First-principles data

We ran DFT (r2SCAN) on cubic Rb3Pb4F12 in Im-3 and found that its imaginary part of the dielectric constant due to interband transitions at 0.5 eV is 0.18, its imaginary part of the dielectric constant due to interband transitions at 0.75 eV is 0.14, its imaginary part of the dielectric constant due to interband transitions at 1 eV is 0.08, its imaginary part of the dielectric constant due to interband transitions at 1.25 eV is 0.05, its imaginary part of the dielectric constant due to interband transitions at 1.5 eV is 0.03 and its imaginary part of the dielectric constant due to interband transitions at 2 eV is 0.01.
When HfZrN in P3m1 is calculated with DFT (r2SCAN), the imaginary part of the dielectric constant due to interband transitions at 3 eV is 11 and the imaginary part of the dielectric constant due to interband transitions at 5 eV is 7.3.
When orthorhombic Mn2RhCu in Pmm2 is calculated with DFT (r2SCAN), the imaginary part of the dielectric constant due to interband transitions at 0.5 eV is 43, the imaginary part of the dielectric constant due to interband transitions at 0.75 eV is 39, the imaginary part of the dielectric constant due to interband transitions at 1 eV is 36, the imaginary part of the dielectric constant due to interband transitions at 1.25 eV is 32, the imaginary part of the dielectric constant due to interband transitions at 1.5 eV is 31 and the imaginary part of the dielectric constant due to interband transitions at 2 eV is 26.
When tetragonal BaAu2Ge in I-4m2 is calculated with DFT (r2SCAN), the imaginary part of the dielectric constant due to interband transitions at 3 eV is 14 and the imaginary part of the dielectric constant due to interband transitions at 5 eV is 4.5.
When La2FeRu3 in R-3m is calculated with DFT (r2SCAN), the imaginary part of the dielectric constant due to interband transitions at 3 eV is 19 and the imaginary part of the dielectric constant due to interband transitions at 5 eV is 9.7.
When tetragonal La4ZrAs5 in I4 is calculated with r2SCAN+rVV10, the imaginary part of the dielectric constant due to interband transitions at 3 eV is 9.6 and the imaginary part of the dielectric constant due to interband transitions at 5 eV is 8.2.
When rhombohedral BiScSe2 in R-3m is calculated with r2SCAN+rVV10, the imaginary part of the dielectric constant due to interband transitions at 0.5 eV is 0.00, the imaginary part of the dielectric constant due to interband transitions at 0.75 eV is 0.06, the imaginary part of the dielectric constant due to interband transitions at 1 eV is 1.1, the imaginary part of the dielectric constant due to interband transitions at 1.25 eV is 2.1, the imaginary part of the dielectric constant due to interband transitions at 1.5 eV is 4.5 and the imaginary part of the dielectric constant due to interband transitions at 2 eV is 11.
When Co3Ge in Cmcm is calculated with DFT (r2SCAN), the imaginary part of the dielectric constant due to interband transitions at 0.5 eV is 55, the imaginary part of the dielectric constant due to interband transitions at 0.75 eV is 37, the imaginary part of the dielectric constant due to interband transitions at 1 eV is 33, the imaginary part of the dielectric constant due to interband transitions at 1.25 eV is 26, the imaginary part of the dielectric constant due to interband transitions at 1.5 eV is 20 and the imaginary part of the dielectric constant due to interband transitions at 2 eV is 20.
When monoclinic Ca2Ir2Ga in C2/c is calculated with DFT (r2SCAN), the imaginary part of the dielectric constant due to interband transitions at 3 eV is 12 and the imaginary part of the dielectric constant due to interband transitions at 5 eV is 5.7.
We ran r2SCAN+rVV10 on rhombohedral Sb4Se3 in R-3m and found that its imaginary part of the dielectric constant due to interband transitions at 3 eV is 24 and its imaginary part of the dielectric constant due to interband transitions at 5 eV is 4.6.
We ran DFT (r2SCAN) on orthorhombic Ti2Rh5Ir in Pbam and found that its imaginary part of the dielectric constant due to interband transitions at 0.5 eV is 42, its imaginary part of the dielectric constant due to interband transitions at 0.75 eV is 36, its imaginary part of the dielectric constant due to interband transitions at 1 eV is 52, its imaginary part of the dielectric constant due to interband transitions at 1.25 eV is 43, its imaginary part of the dielectric constant due to interband transitions at 1.5 eV is 41 and its imaginary part of the dielectric constant due to interband transitions at 2 eV is 44.
We ran DFT (r2SCAN) on monoclinic MgHfAu6 in C2/m and found that its imaginary part of the dielectric constant due to interband transitions at 3 eV is 13 and its imaginary part of the dielectric constant due to interband transitions at 5 eV is 7.3.